First-principles data

Calculations on La3LuBiSb3 [Amm2] (+1.5% biaxial strain in the (001) plane) with HSE06 yield a mean density of states in a window of roughly ±0.2 eV centred on EF of 0.070 states/eV per atom.
With r2SCAN, we obtain for tetragonal TiNiGe [No. 129] a mean density of states in a window of roughly ±0.2 eV centred on EF of 0.458 states/eV per atom, an unscreened plasma energy averaged over polarisation directions of 2.042 eV, a Drude ħω_p (ab-plane component) of 2.090 eV, an unscreened plasma frequency along c of 1.941 eV, a (ρλ)_avg over directions of 30.65 10⁻¹⁶ Ω m² and a resistivity–mean free path product in the basal plane of 32.95 10⁻¹⁶ Ω m².
With HSE06, we obtain for the (010) surface of Rh6Zn5B [Immm] (8.9 Å film) a mean density of states in a window of roughly ±0.2 eV centred on EF of 0.352 states/eV per atom.
With PBEsol, we obtain for trigonal SrMgRh2Ge2 [No. 164] (using the CaMgRh2Ge2 cell parameters) a mean density of states in a window of roughly ±0.2 eV centred on EF of 0.521 states/eV per atom, an unscreened plasma energy averaged over polarisation directions of 4.763 eV, a Drude ħω_p (ab-plane component) of 5.390 eV, an unscreened plasma frequency along c of 3.156 eV, a (ρλ)_avg over directions of 12.89 10⁻¹⁶ Ω m² and a resistivity–mean free path product in the basal plane of 10.63 10⁻¹⁶ Ω m².
Calculations on tetragonal Pb2CdSnTe4 [No. 99] ((110) plane strained biaxially by -2.4%) with PBEsol yield a mean density of states in a window of roughly ±0.2 eV centred on EF of 0.129 states/eV per atom, an E(ε) − E(0) of 15.78 meV atom⁻¹ and an average in-plane stress (tensile positive) of -3.594 GPa.
Calculations on rhombohedral Co3Ni [No. 166] (+3% biaxial strain in (0001), no Poisson relaxation) with OFR2 yield a mean density of states in a window of roughly ±0.2 eV centred on EF of 1.106 states/eV per atom, an average Fermi velocity of 2.953 10⁵ m/s, an electron spin polarization in an energy window around EF of -73.12 % and a maximum site-projected spin moment of 1.749 μB.
Calculations on ScTe [P4/nmm] with SCAN+rVV10 yield a mean density of states in a window of roughly ±0.2 eV centred on EF of 0.605 states/eV per atom, an average Fermi velocity of 3.952 10⁵ m/s and a total energy with respect to the NiAs structure type of 51.18 meV atom⁻¹.
With vdW-DF-cx, we obtain for orthorhombic CoPtNi2Si5 [No. 44] a mean density of states in a window of roughly ±0.2 eV centred on EF of 0.391 states/eV per atom.
Calculations on tetragonal Al3Ni4 [No. 139] with r2SCAN yield a mean density of states in a window of roughly ±0.2 eV centred on EF of 0.589 states/eV per atom.
With r2SCAN, we obtain for tetragonal Hf2CrRh [No. 123] (using the Ti2CrRh cell parameters) a mean density of states in a window of roughly ±0.2 eV centred on EF of 0.692 states/eV per atom and an average Fermi velocity of 3.662 10⁵ m/s.
With HSE06, we obtain for Sr2Mg2Pt2Si3Ge [C2] (remark: doubtful) a mean density of states in a window of roughly ±0.2 eV centred on EF of 0.308 states/eV per atom.
With r2SCAN+SOC, we obtain for tetragonal W4Rh5Zn (110) [No. 123] (slab thickness = 7.8 Å) (remark: doubtful) a mean density of states in a window of roughly ±0.2 eV centred on EF of 0.905 states/eV per atom.
With r2SCAN, we obtain for rhombohedral Co2Ni2Cu [No. 160] a mean density of states in a window of roughly ±0.2 eV centred on EF of 0.940 states/eV per atom, an electron spin polarization in an energy window around EF of -70.32 % and a maximum site-projected spin moment of 1.933 μB.
With HSE06+D3(BJ), we obtain for hexagonal TiTe2 [No. 186] (using the ZrTe2 cell parameters) (remark: doubtful: the average over energy may be far from the value at the Fermi level itself, and can even change the other way) a mean density of states in a window of roughly ±0.2 eV centred on EF of 0.256 states/eV per atom.
Calculations on orthorhombic La2Pd3Au4 [No. 69] ((100) plane strained biaxially by -1%) with r2SCAN yield a mean density of states in a window of roughly ±0.2 eV centred on EF of 0.388 states/eV per atom, an E(ε) − E(0) of 2.955 meV atom⁻¹ and an average in-plane stress (tensile positive) of -2.315 GPa.
With r2SCAN, we obtain for tetragonal Fe2NiZnN [No. 123] a mean density of states in a window of roughly ±0.2 eV centred on EF of 0.419 states/eV per atom, an electron spin polarization in an energy window around EF of -64.14 % and a maximum site-projected spin moment of 2.441 μB.
With optB86b-vdW, we obtain for CaCuO2 [P4/mmm] (+1.6% biaxial strain in the (110) plane) a mean density of states in a window of roughly ±0.2 eV centred on EF of 0.181 states/eV per atom, an average Fermi velocity of 6.581 10⁵ m/s, an E(ε) − E(0) of 4.548 meV atom⁻¹ and an average in-plane stress (tensile positive) of 4.095 GPa.
With rev-vdW-DF2, we obtain for Nb3Se2Te4 [P-6m2] a mean density of states in a window of roughly ±0.2 eV centred on EF of 1.118 states/eV per atom.
Calculations on tetragonal Mo3Cr2 [No. 123] with mBEEF yield a mean density of states in a window of roughly ±0.2 eV centred on EF of 0.489 states/eV per atom.
Calculations on orthorhombic Ca2PtAu [No. 38] with r2SCAN yield a mean density of states in a window of roughly ±0.2 eV centred on EF of 0.332 states/eV per atom and an average Fermi velocity of 7.095 10⁵ m/s.
Calculations on trigonal CoNiW2P4 [No. 164] with rMGGAC (remark: doubtful: the run may have ended in a false, metastable or unconverged electronic or spin state) yield a mean density of states in a window of roughly ±0.2 eV centred on EF of 0.319 states/eV per atom.
Calculations on orthorhombic ordered In2SSe0.5Te1.5 [No. 44] with PBEsol yield a mean density of states in a window of roughly ±0.2 eV centred on EF of 0.351 states/eV per atom.
With r2SCAN, we obtain for PbCdSn2Sb4 [I-4] (+0.8% biaxial strain in the (001) plane) a mean density of states in a window of roughly ±0.2 eV centred on EF of 0.297 states/eV per atom, an E(ε) − E(0) of 0.424 meV atom⁻¹ and an average in-plane stress (tensile positive) of 0.233 GPa.
With r2SCAN, we obtain for hexagonal Ti2Se [No. 194] ((0001) plane strained biaxially by -2.4%) a mean density of states in a window of roughly ±0.2 eV centred on EF of 0.548 states/eV per atom, an E(ε) − E(0) of 13.42 meV atom⁻¹ and an average in-plane stress (tensile positive) of -5.363 GPa.
With SCAN, we obtain for Ga3NBi2 [P4/mmm] a mean density of states in a window of roughly ±0.2 eV centred on EF of 0.429 states/eV per atom.
Calculations on tetragonal Cu2VS4 [No. 111] ((001) plane strained biaxially by +1.6%) with LDA yield a mean density of states in a window of roughly ±0.2 eV centred on EF of 0.718 states/eV per atom, an E(ε) − E(0) of 3.602 meV atom⁻¹ and an average in-plane stress (tensile positive) of 1.791 GPa.
With HSE06, we obtain for the (11-20) surface of RhPtCu2 [R3m] (4.0 Å film) a mean density of states in a window of roughly ±0.2 eV centred on EF of 0.375 states/eV per atom.
Calculations on tetragonal CaY2Cu [No. 123] with PBEsol yield a mean density of states in a window of roughly ±0.2 eV centred on EF of 1.273 states/eV per atom, an average Fermi velocity of 2.187 10⁵ m/s, a GH of 20.16 GPa, a polycrystalline Young's modulus (Hill) of 51.93 GPa, an elastic modulus C11 of 78.01 GPa and an elastic modulus C12 of 21.68 GPa.
With LDA, we obtain for tetragonal Rh2PtAl [No. 123] a mean density of states in a window of roughly ±0.2 eV centred on EF of 0.833 states/eV per atom and an average Fermi velocity of 4.163 10⁵ m/s.
Calculations on Gd2AgZn [P4/mmm] with HISS yield a mean density of states in a window of roughly ±0.2 eV centred on EF of 0.510 states/eV per atom, an electron spin polarization in an energy window around EF of 12.37 % and a maximum site-projected spin moment of 7.280 μB.
Calculations on tetragonal PdAuAgIn [No. 119] ((100) plane strained biaxially by -1.2%) with HISS yield a mean density of states in a window of roughly ±0.2 eV centred on EF of 0.276 states/eV per atom, an average Fermi velocity of 13.20 10⁵ m/s, an E(ε) − E(0) of 1.325 meV atom⁻¹ and an average in-plane stress (tensile positive) of -1.184 GPa.
Calculations on monoclinic Au6Cu5In (001) [No. 10] (slab thickness = 13.3 Å) with PBEsol yield a mean density of states in a window of roughly ±0.2 eV centred on EF of 0.294 states/eV per atom.